## Co4 Ge1 N1 [C2/c, No. 15]
r2SCAN results
cell volume V (24 atoms): 252.5 Å³
volume per atom: 10.52 Å³

## TlInTe5 [I-4]
PBE+D3(BJ) results
cell volume V: 481.6 Å³
number of formula units Z: 2

## Mg1 Sr4 Zn3 [I4₁/amd, No. 141]
PBEsol results
cell volume V: 945.5 Å³
number of formula units Z: 4

## Co1 In1 Ir1 Sc1 [F-43m, No. 216]
r2SCAN results
cell volume V: 257.8 Å³
number of formula units Z: 4
volume per atom: 16.11 Å³

## N2 O3 Sc4 [C2/m, No. 12]
SevenNet-l3i5 (machine-learned potential) results
cell volume V (Z = 2): 227.4 Å³

## Sn2HfTiO6 [Pmm2]
SevenNet-0 (machine-learned potential) results
cell volume V: 140.5 Å³
number of atoms in the cell: 10

## Al2 Lu1 O6 Y1 [P-3m1, No. 164]
SCAN results
cell volume V: 114.7 Å³
number of formula units Z: 1
volume per atom: 11.47 Å³

## fcc Pd
LDA results
cell volume V: 56.45 Å³
number of atoms in the cell: 4

## BaRu2Sb2 [I4/mmm]
r2SCAN results
cell volume V: 246.2 Å³
number of atoms in the cell: 10

## Na1 Ni1 O4 Ru1 [P-1, No. 2]
r2SCAN results
cell volume V (14 atoms): 169.8 Å³

## ordered Sc₀.₆In₀.₂Al₀.₂N [Cm, No. 8]
r2SCAN results
cell volume V (20 atoms): 220.8 Å³

## WCuAl [P4/nmm]
r2SCAN results
cell volume V (Z = 2): 85.05 Å³

## Li24 Nb7 O32 Ru1 [R3m, No. 160]
r2SCAN results
cell volume V (hexagonal axes, 192 atoms): 1766 Å³

## Bi1 Na1 O6 Ti2 [P4mm, No. 99]
r2SCAN results
cell volume V (Z = 1): 126.3 Å³

## YNi [Pm-3m]
r2SCAN results
cell volume V: 38.22 Å³
number of atoms in the cell: 2

## Hf2CuZnGe2 [Pmc21]
r2SCAN results
cell volume V: 194.3 Å³
number of formula units Z: 2

## Ca1 La1 N1 S1 [Pnma, No. 62]
r2SCAN+rVV10 results
cell volume V: 331.5 Å³
number of formula units Z: 4

## spinel CdIn2O4 [Fd-3m]
PBE0 results
cell volume V: 775.5 Å³
number of atoms in the cell: 56

## Al1 Cu2 Ga1 S3 Se1 [P1, No. 1]
r2SCAN results
cell volume V: 153.8 Å³
number of formula units Z: 1
volume per atom: 19.23 Å³

## SrLaLiSSe2 [Cmcm]
PET-OMat-S (machine-learned potential) results
cell volume V: 630.7 Å³
number of formula units Z: 4

## Ir5 Ni1 [P-6m2, No. 187]
TPSS results
cell volume V (6 atoms): 83.09 Å³

## O6 W1 Y2 [C2/m, No. 12]
r2SCAN results
cell volume V: 472.2 Å³
number of formula units Z: 4

## As2 Cu2 F6 Ra5 [R-3m, No. 166]
PBEsol results
cell volume V (hexagonal axes): 1034 Å³
number of formula units Z: 3

## O13 V4 W1 [Pm, No. 6]
r2SCAN results
cell volume V: 460.1 Å³
number of formula units Z: 2
volume per atom: 12.78 Å³